First-principles data

rhombohedral Li₃Ta₈Ir₈Al₃Sn₃Ge₂ in R3m, rhombohedral by r²SCAN => net magnetic moment μ 0.00 μB/atom
tetragonal Mg₆ZnCrO₈ in P4/mmm, tetragonal by r2SCAN+U => electric field gradient V_zz at Zn -0.77 ×10²¹ V/m², quadrupole asymmetry parameter for zinc 0.00, absolute value of eQV_zz/h at the zinc nucleus 2.28 MHz, highest zero-field quadrupole resonance frequency of the Zn nuclei 0.684 MHz
In2Al4As5P in P3m1 by TASK => conduction-band effective mass 0.40 m_0
monoclinic Ra₂CuBr₆ in P2₁/c, monoclinic by r2SCAN+U+rVV10 => cell volume per atom 33.1 Å³ per atom
monoclinic Ag₂SrI₄ in C2/m, monoclinic by HSE06+BSE => real part of the complex refractive index at 589 nm with excitonic effects 2.275
tetragonal KPdPS₄ in P4₂/mnm, tetragonal by r2SCAN+rVV10 => conduction-band effective mass 0.80 m_0
Fm-3m Al(100) on Fm-3m RbF(100) by r2SCAN+rVV10 with HSE06 band edges (remark: this method failed a lab check: a barrier's change between two metals on one substrate) => n-type barrier height 3.50 eV, p-type barrier height 4.24 eV
RhPS in Pca21, (100) surface, ending in PS over Rh by r²SCAN => vertical relaxation of surface sulfur (negative towards the centre of the slab) 0.01 Å, vertical relaxation of surface phosphorus (negative towards the centre of the slab) -0.10 Å
monoclinic Ba₂CaSnSe₄ in P2/m, monoclinic, one barium and one tin atom with their lattice sites swapped, charge: 0 by r2SCAN+rVV10 => swap energy ΔE_swap for two nearby atoms -0.33 eV
zirconium disilicide (010) on a calcium zirconate (010) substrate by r2SCAN+rVV10 (remark: this method failed a lab check: work of separation) => work of interfacial separation 1.77 J m-2
orthorhombic Ca₂ScSe₃ in Fddd, orthorhombic by r²SCAN => enthalpy of formation -2.11 eV/atom
rhombohedral Ba₂SrV₂O₈ in R3̄m, rhombohedral by r²SCAN => ∂E_g/∂p 17.1 meV/GPa, calculated dE_g/d ln V -1.37 eV, calculated direct-gap volume deformation potential a_V -1.50 eV, incompressibility K 79.8 GPa
tetragonal Y₂HfPt₄Ga₃ in P4̄m2, tetragonal by r²SCAN => colour parameter L* 75, CIELAB a* -3, b* 5, C*_ab 6
ScZr2Ir3 in P-3m1 by r²SCAN => Sc 3d projected DOS at the Fermi level (states/eV per Sc atom) 0.40, Zr 4d projected DOS at the Fermi level (states/eV per Zr atom) 0.63, Ir 5d projected DOS at the Fermi level (states/eV per Ir atom) 0.84
rhombohedral CaNiSi₂ in R3̄m, rhombohedral by PBEsol => enthalpy of formation -0.63 eV/atom
hexagonal NiIrSi in P6₃/mmc, hexagonal by a learned potential, harmonic, on a structure that the potential relaxed and DFT didn't => wavenumber of the lowest-lying q = 0 optical phonon computed with an ML potential (negative for an unstable mode) -109 cm-1, highest zone-centre mode wavenumber from an ML force field neglecting LO/TO splitting 398 cm-1, lowest phonon frequency at cell-doubling wavevectors from a machine-learning potential (negative if imaginary) -81 cm-1, largest imaginary phonon frequency from a machine-learning potential (given as negative, 0 if none) -109 cm-1, MLIP maximum phonon frequency 398 cm-1